Simulation summary

r²SCAN and r²SCAN+rVV10 gives monoclinic LiGa(NH2)4 (P21, no. 4) (remark: signs depend on the cell's orientation) a clamped-ion electro-optic coefficient r22 of -0.30 pm/V, a clamped-ion electro-optic coefficient r61 of -0.59 pm/V, a clamped-ion electro-optic coefficient r52 of -0.07 pm/V, a clamped-ion electro-optic coefficient r32 of -0.01 pm/V, a clamped-ion electro-optic coefficient r43 of -0.01 pm/V and a clamped-ion electro-optic coefficient r41 of -0.07 pm/V. r²SCAN+rVV10 shifted to the HSE06 gap gives C7H15NO4 (P21) a long-wavelength limit of the optical refractive index n_∞ of 1.59, an electronic contribution to the dielectric constant of 2.53, a refractive index at 589 nm of 1.60, a long-wavelength birefringence of 0.044, a double refraction for 589 nm light of 0.047 and an Abbe number of 73. r²SCAN, from the optical spectrum gives rhombohedral CaSc3Ni8 (R3m, no. 160) a free-carrier plasma frequency ω_p of 3.11 eV. r2SCAN gives orthorhombic Hf3PdPt2Zn2Al (Amm2, no. 38) an average interband ε₂ between 800 and 2500 nm of 26. r2SCAN gives the (012) surface of Tl2TiO5 (Pnma) a specific surface energy of 0.94 J m⁻². r2SCAN gives orthorhombic Li2NiIr2Zn (100) (Amm2, no. 38) (spin polarization neglected) an electron work function of 2.77 eV. r2SCAN predicts that LaMg4Ag (Pmma) has a mean atomic volume of 24.8 Å³ per atom. MACE-MPA-0 (machine-learned potential) gives monoclinic Ag2CdSiSe3Te (Cm, no. 8) a ΔH_f of -0.32 eV atom⁻¹. PBEsol predicts that chalcopyrite MgSiP2 (I-42d) has a lowest zone-centre optic mode frequency (negative when imaginary) of 114.5 cm⁻¹, a lattice thermal conductivity (κ_xx + κ_yy + κ_zz)/3 at room temperature of 17.61 W/m·K, a lattice thermal conductivity perpendicular to the c axis at room temperature of 18.10 W/m·K, a c-axis κ_lat at room temperature of 16.64 W/m·K and a κ_l,avg (300 K, no isotope scattering) of 17.96 W/m·K. r2SCAN gives tetragonal Co8Si (I4/mmm, no. 139) a zz component of the Si electric-field-gradient tensor in its principal axis system of 0.01 ×10²¹ V/m². r²SCAN with HSE06 band edges predicts that a nickel-on-hafnium substitution in trigonal Hf2(CN2)N2 (P-3m1, no. 164) has a zero-phonon line for electron capture in charge state -1 of 2.05 eV, a structural relaxation energy after a defect of charge -1 captures an electron of 0.56 eV, an average phonon energy for electron capture in charge state -1 of 72 meV and a photoluminescence peak energy for radiative recombination of a conduction-band electron with the defect in charge state -1 of 1.50 eV. r²SCAN+rVV10 gives In3AsS6 (P1) a mean atomic volume of 22.0 Å³ per atom.